Simulation summary

tetragonal Zr8Cu [I4/mmm] was studied in r²SCAN, where its optical absorption per unit volume of a small spherical particle in water between 400 and 700 nm equals 15 μm²/μm³ and its optical absorption per unit volume of a small spherical particle in water between 700 and 1350 nm equals 3.9 μm²/μm³.

Within r²SCAN+rVV10, tetragonal CsMgSb [P4/nmm] is found to have a volumetric mass density of 4.33 g/cm^3, a signed distance to the hull of all other phases (positive above) of -102 meV per atom and a crystal binding energy relative to isolated atoms of 2.55 eV/atom.

Within r²SCAN, tetragonal Fe6AlSi [P4/mmm] is found to have a magnetization of 1.79 T and a spin polarization P at the Fermi energy of -41 %. Experiment gives Fe3Al0.5Si0.5 (alloy, Fm-3m) a saturation moment per atom of 1.18 μB (spontaneous magnetisation at 300 K, vibrating sample magnetometer).

YFe2Si2B [P4/mmm] was studied in r²SCAN (remark: metallic, and in good metals electrons carry most of the heat), where its B/G equals 1.78, its longitudinal sound velocity equals 6.84 km s⁻¹, its shear wave velocity equals 3.87 km s⁻¹, its average acoustic velocity equals 4.31 km s⁻¹, its Debye temperature (ΘD) equals 539 K and its minimal lattice thermal conductivity (k_min) equals 1.4 W/mK.

SrCa2IrO6 [P21/c] was studied in r²SCAN, where its electric field gradient Vzz at Sr equals -9.16 ×10²¹ V/m², its electric field gradient asymmetry η at the strontium nucleus equals 0.39, its absolute value of the nuclear quadrupole coupling constant of strontium equals 67.6 MHz, its highest Sr NQR frequency equals 11.1 MHz, its electric field gradient Vzz at Ca equals -3.16 ×10²¹ V/m² and its electric field gradient asymmetry η at the calcium nucleus equals 0.96.

Within r²SCAN + SOC, tetragonal WFeRh2 [I4/mmm] is found to have a Fe orbital moment for magnetization along the c axis of 0.082 μB and a local orbital moment on Fe for spin quantisation along the a axis of 0.058 μB.

Within r²SCAN, Dy2Fe2Si2C [C2/m] is found to have an rms displacement u_rms of Dy along [100] at T = 298 K of 0.067 Å, an rms vibrational amplitude of Dy in the b direction at 298 K of 0.066 Å, an rms displacement of Dy along c at 298 K of 0.065 Å, an rms displacement u_rms of Fe along [100] at T = 298 K of 0.062 Å, an rms vibrational amplitude of Fe in the b direction at 298 K of 0.060 Å and an rms displacement of Fe along c at 298 K of 0.068 Å.

La8O3N4 [C2/m] was studied in r²SCAN, where its La 5d orbital occupancy per atom equals 1.6, its mean energy of the filled lanthanum 5d states measured from the Fermi level equals -2.54 eV, its La 4f orbital occupancy per atom equals 0.2, its mean energy of the filled lanthanum 4f states measured from the Fermi level equals -2.57 eV, its O 2p orbital occupancy per atom equals 4.8 and its mean energy of the filled oxygen 2p states measured from the Fermi level equals -4.86 eV.